crystal	symmetry	method	result	experiment
K2Al(SO4)F3	Pbcn	DFT-r2SCAN	E_above_hull 0.0 meV/atom; cohesive energy E_c 4.75 eV per atom; theoretical density 2.77 g/cm3	-
rhombohedral RbCrS2	R-3m	DFT-r2SCAN	E_above_hull 0.0 meV/atom; cohesive energy E_c 3.75 eV per atom; theoretical density 3.87 g/cm3	-
LuSc(BO3)2	R-3	DFT-r2SCAN	E_above_hull 4 meV/atom; cohesive energy E_c 7.08 eV per atom; theoretical density 5.28 g/cm3	-
alpha-K2Hg3Sn2S8	-	r2SCAN+rVV10	E_above_hull 1 meV/atom; cohesive energy E_c 3.03 eV per atom; theoretical density 4.80 g/cm3; ΔE_f with SOC -0.656 eV per atom	density 4.816 g/cm³ (α, orthorhombic, X-ray density)